{"compound": "monoclinic KCuCoCl₅", "space_group": "C2/c", "method": "r2SCAN+U+rVV10", "magnitude of e²qQ/h at the Cu site [MHz]": 74.5, "highest-frequency Cu NQR line [MHz]": 37.3, "main component V_zz of the EFG tensor at Co [×10²¹ V/m²]": -2.23, "Co-site field-gradient asymmetry parameter": 0.82, "magnitude of e²qQ/h at the Co site [MHz]": 22.7, "highest-frequency Co NQR line [MHz]": 4.50}
{"compound": "tetragonal LaZnSn₂", "space_group": "P4/nmm", "method": "r²SCAN", "magnitude of e²qQ/h at the Zn site [MHz]": 5.02, "highest-frequency Zn NQR line [MHz]": 1.51}
{"compound": "CoMnCr2O6", "space_group": "R3", "method": "r2SCAN+U", "magnitude of e²qQ/h at the Mn site [MHz]": 5.24, "highest-frequency Mn NQR line [MHz]": 1.57}
{"compound": "ZnBeSe2", "space_group": "Pmc21", "method": "r²SCAN", "magnitude of e²qQ/h at the Be site [MHz]": 0.075, "highest-frequency Be NQR line [MHz]": 0.041}
{"compound": "tetragonal RuAuZn", "space_group": "P4/nmm", "method": "r²SCAN", "magnitude of e²qQ/h at the Zn site [MHz]": 2.13, "highest-frequency Zn NQR line [MHz]": 0.639}